DFT results

At the PBEsol level, CsK$_3$Se$_5$S (P1) shows a conventional cell volume of 301.4 Å³ and a number of formula units Z of 1. At the PBEsol level, PtRh$_2$Cd (Cmmm) shows a conventional cell volume (8 atoms) of 119.7 Å³. According to r2SCAN, WTaC (R3m) has a conventional cell volume (hexagonal axes) of 118.0 Å³, a number of atoms in the cell of 9 and a volume per atom of 13.12 Å³. At the r2SCAN level, Nb3Ru5B2 (P4/mbm) shows a conventional cell volume (20 atoms) of 265.4 Å³ and a volume per atom of 13.27 Å³. According to r2SCAN, MgCuAgSiSe4 (I-4) has a conventional cell volume of 375.5 Å³, a number of atoms in the cell of 16 and a volume per atom of 23.47 Å³. At the PBEsol level, Ba$_2$BiScO$_6$ (Fm$\bar{3}$m) shows a conventional cell volume (40 atoms) of 580.8 Å³. At the PBE+U level, Eu3Co3Ga (Cmcm) shows a conventional cell volume of 612.6 Å³ and a number of atoms in the cell of 28. At the r2SCAN level, WMnP (Pnma) shows a conventional cell volume of 151.0 Å³ and a number of atoms in the cell of 12.